{"compound": "Mg5ZnO6", "space_group": "P-3m1, No. 164", "system": "pressurized to 10 GPa", "method": "rigid-ion Morse (force field)", "V/N [A^3/atom]": 9.0}